DFT results

When BeSn2F6 [C2/c] is calculated with r2SCAN+rVV10, the m* of holes at 14° from the normal to (001) is 1.8 mₑ, the hole effective mass along [010] is 7.6 mₑ and the hole band mass in a direction inclined at 14° to [100] is 17 mₑ.